DFT results

rock-salt strontium telluride, native Te interstitial (Te_i) / DD-RSH-CAM / ε(2+/+) − Ev: 0.23 eV / Ec − ε(2+/+): 2.68 eV / ε(+/0) − Ev: 0.50 eV / Ec − ε(+/0): 2.41 eV
CaAs2O6 (P-31m), native As interstitial (As_i) / HSE06 / ε(5+/3+) − Ev: 1.96 eV / Ec − ε(5+/3+): 3.75 eV / ε(3+/+) − Ev: 2.66 eV / Ec − ε(3+/+): 3.05 eV / ε(+/0) − Ev: 4.79 eV / Ec − ε(+/0): 0.92 eV